Sr2CaMg6 (P6/mmm)
functional: r2SCAN meta-GGA
wavelength of the dip in reflectivity: 500 nm
R_min at the reflectivity dip: 61 %

Li4AuTl3 (P4/mmm)
functional: r2SCAN meta-GGA
wavelength of the dip in reflectivity: 580 nm
R_min at the reflectivity dip: 78 %

Mg2CoB6 (Pbam)
functional: r2SCAN meta-GGA
wavelength of the dip in reflectivity: 420 nm
R_min at the reflectivity dip: 39 %

LaPt3P (I4mm)
functional: r2SCAN meta-GGA
wavelength of the dip in reflectivity: 570 nm
R_min at the reflectivity dip: 35 %

BaAg4Al (P-6m2)
functional: r2SCAN meta-GGA
wavelength of the dip in reflectivity: 460 nm
R_min at the reflectivity dip: 42 %

Mg3PdIn3 (P63/mmc)
functional: r2SCAN meta-GGA
wavelength of the dip in reflectivity: 630 nm
R_min at the reflectivity dip: 74 %

Y2NiRuGa4 (Amm2)
functional: r2SCAN meta-GGA
wavelength of the dip in reflectivity: 420 nm
R_min at the reflectivity dip: 43 %

Zr2Rh3Cu4 (C2/m)
functional: r2SCAN meta-GGA
wavelength of the dip in reflectivity: 660 nm
R_min at the reflectivity dip: 50 %

ZrRhSn (P-62c)
functional: r2SCAN meta-GGA
wavelength of the dip in reflectivity: 450 nm
R_min at the reflectivity dip: 47 %

Sc6MnGa2 (P-62m)
functional: r2SCAN meta-GGA
wavelength of the dip in reflectivity: 570 nm
R_min at the reflectivity dip: 41 %

Sc6Sn2O (Fm-3m)
functional: r2SCAN meta-GGA
wavelength of the dip in reflectivity: 680 nm
R_min at the reflectivity dip: 34 %

Sc2CuZn5 (Cmcm)
functional: r2SCAN meta-GGA
wavelength of the dip in reflectivity: 440 nm
R_min at the reflectivity dip: 39 %

ZnMn4S8 (F-43m)
functional: r2SCAN meta-GGA
wavelength of the dip in reflectivity: 650 nm
R_min at the reflectivity dip: 32 %

Zn9Ga2Al (P4/mmm)
functional: r2SCAN meta-GGA
wavelength of the dip in reflectivity: 520 nm
R_min at the reflectivity dip: 76 %

Sr2SnGe2 (P4/mbm)
functional: r2SCAN meta-GGA
wavelength of the dip in reflectivity: 400 nm
R_min at the reflectivity dip: 39 %

K2Sc2Bi2S (I4/mmm)
functional: r2SCAN+rVV10
wavelength of the dip in reflectivity: 710 nm
R_min at the reflectivity dip: 33 %

MnPdZn2 (Fm-3m)
functional: r2SCAN meta-GGA
wavelength of the dip in reflectivity: 460 nm
R_min at the reflectivity dip: 31 %

DyPt2Si2 (P4/nmm)
functional: r2SCAN meta-GGA
wavelength of the dip in reflectivity: 460 nm
R_min at the reflectivity dip: 35 %

YNiZn4 (Pmma)
functional: r2SCAN meta-GGA
wavelength of the dip in reflectivity: 580 nm
R_min at the reflectivity dip: 51 %

Y2ZnGa3 (Fmmm)
functional: r2SCAN meta-GGA
wavelength of the dip in reflectivity: 580 nm
R_min at the reflectivity dip: 43 %

NiPdIn2 (Fm-3m)
functional: r2SCAN meta-GGA
wavelength of the dip in reflectivity: 680 nm
R_min at the reflectivity dip: 37 %

GeTe2 (Ibam)
functional: r2SCAN+rVV10
wavelength of the dip in reflectivity: 410 nm
R_min at the reflectivity dip: 28 %

Ca2Au3Ga4Sb (P-4m2)
functional: r2SCAN meta-GGA
wavelength of the dip in reflectivity: 530 nm
R_min at the reflectivity dip: 54 %

Y6P2Se3S (C2/m)
functional: r2SCAN meta-GGA
wavelength of the dip in reflectivity: 530 nm
R_min at the reflectivity dip: 9 %

YRh2 (Fd-3m)
functional: r2SCAN meta-GGA
wavelength of the dip in reflectivity: 520 nm
R_min at the reflectivity dip: 58 %

Y3SnB (Pm-3m)
functional: r2SCAN meta-GGA
wavelength of the dip in reflectivity: 460 nm
R_min at the reflectivity dip: 39 %

La4Sb2AsN2 (C2/m)
functional: r2SCAN+rVV10
wavelength of the dip in reflectivity: 610 nm
R_min at the reflectivity dip: 25 %

CaGe (Cmcm)
functional: r2SCAN meta-GGA
wavelength of the dip in reflectivity: 390 nm
R_min at the reflectivity dip: 42 %

Yb (P63/mmc)
functional: r2SCAN meta-GGA
wavelength of the dip in reflectivity: 690 nm
R_min at the reflectivity dip: 55 %

Li7Pb2 (P-3m1)
functional: r2SCAN meta-GGA
wavelength of the dip in reflectivity: 520 nm
R_min at the reflectivity dip: 33 %

Sc2Pd2Ga (C2/c)
functional: r2SCAN meta-GGA
wavelength of the dip in reflectivity: 450 nm
R_min at the reflectivity dip: 41 %

MgAg2Zn2 (C2/m)
functional: r2SCAN meta-GGA
wavelength of the dip in reflectivity: 610 nm
R_min at the reflectivity dip: 71 %